| Crystal | Space group | Case | Theory | Remark | Result |
|---|---|---|---|---|---|
| Al2 As1 Cu1 S2 | I-4m2, no. 119 | on the lattice of CuAl2AsSe2 | PET-OMat-S (machine-learned potential) | - | lowest optical phonon at the zone centre (negative if imaginary) 66.20 cm⁻¹ |
| Nb1 O8 V3 | Cm, no. 8 | - | r2SCAN+U | - | Curie Weiss temperature 129 K |
| monoclinic silicon pyrophosphate | - | at 300 K | r2SCAN meta-GGA | - | lattice thermal conductivity 8.9 W/(m K); isotopically pure lattice thermal conductivity 8.9 W/(m K); lattice thermal conductivity in 100 nm grains 6.3 W/(m K); lattice thermal diffusivity 4.0 mm²/s; isochoric heat capacity 2.19 MJ/(m³ K); heat capacity weighted anharmonic linewidth percent of frequency 1.1 |
| CdCl2-type cobalt chloride | - | - | DFT-LDA | in its own antiferromagnetic order | net moment 0.00 μB per atom |
| MoTeSe | P321 | - | rev-vdW-DF2 | - | net moment 0.00 μB per atom |
| Zr3Ir2Si4 | C2/m | - | PET-OMat-S (machine-learned potential) | - | volume 16.6 Å³ per atom |
| B1 Co1 Fe1 | P4/mbm, no. 127 | - | r2SCAN meta-GGA | - | largest atomic moment 2.47 μB; magnetisation 1.64 T; size of the spin polarisation at Fermi level 70 %; lead of parallel spins over the best other order 116.9 meV per magnetic atom |
| Ag1 In1 Te3 Zr1 | P21/m, no. 11 | - | r2SCAN shifted to the HSE06 gap + spin-orbit coupling | - | theoretical onset above band gap 0.10 eV; onset of direct absorption at 10 per μm 0.89 eV; direct absorption at 589 nm 42 per μm; efficiency of an ideal solar cell 0.5 μm thick by direct absorption 1.9 % |
| Mg1 O9 Sr3 V2 | P-3m1, no. 164 | - | r2SCAN meta-GGA | - | gap slope with pressure 8.7 meV/GPa; theoretical gap slope with log volume -1.31 eV; theoretical least direct gap slope with log volume -2.21 eV; hydrostatic bulk modulus 151 GPa |
| Ba1 O3 Sn2 | C2/c, no. 15 | V_O defect, site 4e at 0 0.63 0.25, in the growth that favours it most | r2SCAN with HSE06 band edges | further charges may be stable | formation energy with Fermi level at valence band top (charge +2) -0.03 eV; formation energy with Fermi level at valence band top (charge +1) 0.15 eV; formation energy with Fermi level at valence band top (charge 0) 0.72 eV |
| δ-NbN(100)/hexagonal GaN(10-10) interface | - | - | r2SCAN+rVV10 | - | shortest distance across 2.09 Å; interface dipole -1.40 eV |
| Ba2 Rb1 S5 U1 | Immm, no. 71 | - | r2SCAN+rVV10 shifted to the HSE06 gap | - | theoretical onset above band gap 0.29 eV; onset of direct absorption at 10 per μm 2.96 eV; direct absorption at 589 nm 0.00 per μm; efficiency of an ideal solar cell 0.5 μm thick by direct absorption 11.3 % |